Calculated properties

formula & space group & functional & remark & result \\
\hline
CdFe2O4 (cadmium iron oxide) & Imma & r2SCAN meta-GGA & - & cell volume (Z = 4) 324.7 Å³; volume per atom 11.59 Å³ \\
CdHf3N16Sc8Zr4 & R3m & r2SCAN meta-GGA & - & cell volume (hexagonal axes, 96 atoms) 1123 Å³; volume per atom 11.70 Å³ \\
CuSn2Sb3 & Cc & r2SCAN+rVV10 & - & cell volume (24 atoms) 749.8 Å³ \\
AsCuSe & Pbcn & DFT (PBEsol) & - & cell volume 1509 Å³; number of atoms in the cell 72 \\
AgFe2GaTe4 (silver iron gallium telluride) & Fmm2 & DFT (PBEsol) & not the ground state & cell volume 884.0 Å³; number of formula units Z 4 \\
spinel CdIn2O4 & Fd-3m & r2SCAN+D4 & - & cell volume 773.2 Å³; number of formula units Z 8 \\
F8Li2OSTa2 & P4/n & r2SCANh & - & cell volume 427.3 Å³; number of formula units Z 2 \\
InGaP2 (indium gallium phosphide) & Cmmm & r2SCAN meta-GGA & - & cell volume 1155 Å³; number of formula units Z 12 \\